Simulation summary

formula & space group & case & functional & theoretical energy band gap [eV] \\
\hline
TiS & P4/nmm & constrained to the ZrS lattice & GGA-PBEsol & 0.00 \\
Cs2GaH3 & P-3m1 & - & HSEsol & 1.46 \\